Simulation summary

DFT (r2SCAN) run on Rh2RuY5 in Pbam finished: plasma energy ħω_p = 2.27 eV, rms Fermi velocity ⟨v_F²⟩^(1/2) = 2.80 ×10⁵ m/s, ρ0 × λ = 28.8 ×10⁻¹⁶ Ω m², ωp,min = 2.20 eV, largest principal value of ωp = 2.35 eV, resistivity–mean free path product along the best axis = 27.9 ×10⁻¹⁶ Ω m²